First-principles data

Ni<sub>17</sub>Ge<sub>4</sub>Se<sub>4</sub> (space group P4mm); DFT-HSE06; sizes of the largest moments within atomic spheres (Ni) 0.96 μB